First-principles data

At the DFT-PBE level, Ga₂In₂PAs₃ (C2) shows a unit cell volume (16 atoms) of 411.4 Å³ and a volume per atom of 25.71 Å³. According to DFT-PBEsol, Sb₂ZrO₅ (Cmc2₁) has a volume of the conventional unit cell (Z = 4) of 461.3 Å³. At the DFT-PBEsol level, ZnHg₄SeTe₄ (I-4) shows a conventional cell volume of 626.1 Å³ and a number of formula units Z of 2. According to DFT-PBE, NaCsH₂O₂ (Pm) has a volume of the conventional unit cell of 114.0 Å³, a number of formula units Z of 1 and a volume per atom of 19.01 Å³. According to r²SCAN+U+rVV10, KTlCoCl4 (P21/m) has a cell volume of 387.2 Å³, a number of formula units Z of 2 and a volume per atom of 27.66 Å³. At the DFT-PBE level, InAlPAs (P3m1) shows a volume of the conventional unit cell of 99.43 Å³ and a number of formula units Z of 1. At the RPBE level, Ti₂LiO₄ spinel shows a unit-cell volume (Z = 8) of 621.8 Å³. At the DFT-r2SCAN level, In₆Pd₂Rh (P-3m1) shows a cell volume (9 atoms) of 193.8 Å³. At the SevenNet-l3i5 (machine-learned potential) level, Ge₃Sb₂Se₃Te₃ (C2/m) shows a conventional cell volume of 615.6 Å³, a number of atoms in the cell of 22 and a volume per atom of 27.98 Å³. At the DFT-r2SCAN level, YRu2CP (Cmcm) shows a conventional cell volume (Z = 4) of 291.2 Å³ and a volume per atom of 14.56 Å³. At the DFT-r2SCAN level, NiMgB₄ (Pbam) shows a cell volume (Z = 4) of 206.6 Å³ and a volume per atom of 8.610 Å³. At the optB88-vdW level, Cs2Cd3Te4 (Ibam) shows a conventional cell volume (36 atoms) of 1392 Å³. At the optB88-vdW level, zinc-blende AlP shows a cell volume (8 atoms) of 166.4 Å³ and a volume per atom of 20.80 Å³. According to r²SCAN+SOC, Sn₂In₃ (P-3m1) has a volume of the conventional unit cell of 145.0 Å³ and a number of formula units Z of 1. At the MACE-MPA-0 (machine-learned potential) level, InNa (C2/m) shows a volume of the conventional unit cell (16 atoms) of 442.3 Å³. According to SevenNet-l3i5 (machine-learned potential), LaTiAl2O6 (P4/mmm) has a conventional cell volume (Z = 1) of 101.8 Å³. According to PET-OMAD-S (machine-learned potential), RuPd3Al4 (Im-3m) has a cell volume of 219.3 Å³ and a number of atoms in the cell of 16. At the DFT-r2SCAN level, NbVO5 (P4) shows a cell volume V of 185.9 Å³ and a number of atoms in the cell of 14. At the DFT-r2SCAN level, SnPd₃Te (Pmc2₁) shows a volume of the unit cell (Z = 2) of 201.9 Å³ and a volume per atom of 20.19 Å³. According to DFT-r2SCAN, K2MnI6 (Fm-3m) has a cell volume (Z = 4) of 1417 Å³. According to DFT-HSE06, SnZrHf₄N₈ (Amm2) has a volume of the unit cell of 333.2 Å³ and a number of formula units Z of 2. At the PET-OMat-S (machine-learned potential) level, Ta₂CN (Amm2) shows a unit-cell volume (24 atoms) of 284.8 Å³. At the DFT-PBEsol level, linzhiite (FeSi₂) shows a conventional cell volume of 36.56 Å³ and a number of formula units Z of 1. According to DFT-HSE06, GaCrV₃Ta₃ (R3) has a cell volume (hexagonal axes, Z = 3) of 358.0 Å³. At the DFT-PBE level, SnNa₂Br₃I₃ (Fmm2) shows a volume of the conventional unit cell of 1662 Å³ and a number of formula units Z of 4. According to DFT-PBEsol, IrCaSr₂S₆ (P2₁/c) has a cell volume V (20 atoms) of 435.7 Å³. At the DFT-r2SCAN level, Mn₄ZnMgS₈ (C2/m) shows a unit cell volume (28 atoms) of 519.4 Å³. According to MS1, CoInSb (F-43m) has a cell volume V of 229.8 Å³ and a number of atoms in the cell of 12. At the DFT (LDA) level, TiHfO₄ (I4₁md) shows a unit cell volume of 266.0 Å³, a number of atoms in the cell of 24 and a volume per atom of 11.08 Å³. At the DFT-PBEsol level, In₄SeS₃ (Pm) shows a volume of the conventional unit cell of 188.6 Å³ and a number of formula units Z of 1. According to HSEsol, SrAs₂Te₈Se₂ (C222₁) has a unit cell volume (52 atoms) of 1676 Å³. At the PBEsol+D3(BJ) level, HgO (P6₃mc) (remark: doubtful: it relaxed to a cell whose proportions differ from the given one's by over 8%) shows a cell volume (Z = 2) of 65.45 Å³ and a volume per atom of 16.36 Å³.